Computed values

| crystal | space group | system | method | volume [Å³ per atom] |
|---|---|---|---|---|
| BaPtSn2Si | I4mm, tetragonal | - | r²SCAN | 24.4 |
| Si3Ge2Sn | I-4m2, tetragonal | under 1 GPa pressure | GGA-PBEsol | 22.7 |
| MnZnMo2O8 | P2 | 1 + 1 superlattice | GGA-PBEsol | 10.8 |
| RuCo3Ni3 | R3m, rhombohedral | +2.25% isotropic strain within the (0001) plane | GGA-PBEsol | 11.3 |